Computed values

1. In₂Se₂S [I4₁md, No. 109], p-type transport: r2SCAN+SOC maximum S²σ/τ at 300 K 15 ×10¹⁰ W/(m K² s), maximum S²σ/τ at 600 K 37 ×10¹⁰ W/(m K² s), maximum S²σ/τ at 900 K 48 ×10¹⁰ W/(m K² s)
2. RuNa₃H₇ [P4₂/mnm, No. 136], p-type transport: r2SCAN+SOC (remark: The holes are so heavy that they may hop rather than move in bands, which the calculation assumes) maximum S²σ/τ at 300 K 2.8 ×10¹⁰ W/(m K² s), maximum S²σ/τ at 600 K 3.0 ×10¹⁰ W/(m K² s), maximum S²σ/τ at 900 K 2.8 ×10¹⁰ W/(m K² s)
3. PdK₂Se₂ [Immm, No. 71], p-type transport: HSE06+SOC maximum S²σ/τ at 300 K 16 ×10¹⁰ W/(m K² s), maximum S²σ/τ at 600 K 35 ×10¹⁰ W/(m K² s), maximum S²σ/τ at 900 K 58 ×10¹⁰ W/(m K² s)
4. InAuLi₂ [F4̄3m, No. 216], electrons as charge carriers: r2SCAN+SOC (remark: The undoped crystal's own electrons and holes change the coefficient by 10 μV/K or more up to 10²¹ per cm³ at 300 K, up to 10²¹ at 600 K and up to 10²¹ at 900 K, and the second set's often at heavier doping and lower temperature too. Those values hang on the overlap, and on giving electrons and holes the same relaxation time. r2SCAN can close a real gap. HSE06 gives these bands no gap) maximum S²σ/τ at 300 K 0.011 ×10¹⁰ W/(m K² s), maximum S²σ/τ at 600 K 0.051 ×10¹⁰ W/(m K² s), maximum S²σ/τ at 900 K 0.12 ×10¹⁰ W/(m K² s)
5. Hg₂GeSiP₄ [I4̄, No. 82], p-type transport: HSE06+SOC maximum S²σ/τ at 300 K 12 ×10¹⁰ W/(m K² s), maximum S²σ/τ at 600 K 40 ×10¹⁰ W/(m K² s), maximum S²σ/τ at 900 K 67 ×10¹⁰ W/(m K² s)
6. chalcopyrite ZnGeP₂ [I4̄2d, No. 122], electrons as charge carriers: HSE06+SOC maximum S²σ/τ at 300 K 20 ×10¹⁰ W/(m K² s), maximum S²σ/τ at 600 K 65 ×10¹⁰ W/(m K² s), maximum S²σ/τ at 900 K 120 ×10¹⁰ W/(m K² s)
7. ZrAg₂Sr₂S₅ [C2/m, No. 12], electrons as charge carriers: HSE06+SOC maximum S²σ/τ at 300 K 6.5 ×10¹⁰ W/(m K² s), maximum S²σ/τ at 600 K 15 ×10¹⁰ W/(m K² s), maximum S²σ/τ at 900 K 23 ×10¹⁰ W/(m K² s)
8. Ir₃ScSi₇ [R3̄c, No. 167], p-type transport: r2SCAN+SOC (remark: The undoped crystal's own electrons and holes change the coefficient by 10 μV/K or more up to 10²⁰ per cm³ at 300 K, up to 10²⁰ at 600 K and up to 10²⁰ at 900 K, and the second set's often at heavier doping and lower temperature too. Those values, of which some even have their sign reversed, hang on the overlap, and on giving electrons and holes the same relaxation time. HSE06 gives these bands no gap) maximum S²σ/τ at 300 K 2.0 ×10¹⁰ W/(m K² s), maximum S²σ/τ at 600 K 6.7 ×10¹⁰ W/(m K² s), maximum S²σ/τ at 900 K 13 ×10¹⁰ W/(m K² s)
9. MgCu₂SiSe₃S [Cm, No. 8], p-type transport: r2SCAN+SOC maximum S²σ/τ at 300 K 18 ×10¹⁰ W/(m K² s), maximum S²σ/τ at 600 K 50 ×10¹⁰ W/(m K² s), maximum S²σ/τ at 900 K 70 ×10¹⁰ W/(m K² s)
10. SnNa₃Si₃O₉F [C2/m, No. 12], p-type transport: r2SCAN+SOC (remark: The holes are so heavy that they may hop rather than move in bands, which the calculation assumes) maximum S²σ/τ at 300 K 5.4 ×10¹⁰ W/(m K² s), maximum S²σ/τ at 600 K 6.1 ×10¹⁰ W/(m K² s), maximum S²σ/τ at 900 K 6.6 ×10¹⁰ W/(m K² s)
11. ordered Hf₀.₅Ti₀.₅O₂ [P2₁2₁2, No. 18], p-type transport: HSE06+SOC maximum S²σ/τ at 300 K 17 ×10¹⁰ W/(m K² s), maximum S²σ/τ at 600 K 38 ×10¹⁰ W/(m K² s), maximum S²σ/τ at 900 K 47 ×10¹⁰ W/(m K² s)
12. IrHoSi₃ [I4mm, No. 107], p-type transport: HSE06 hybrid DFT maximum S²σ/τ at 300 K 0.097 ×10¹⁰ W/(m K² s), maximum S²σ/τ at 600 K 0.36 ×10¹⁰ W/(m K² s), maximum S²σ/τ at 900 K 0.52 ×10¹⁰ W/(m K² s)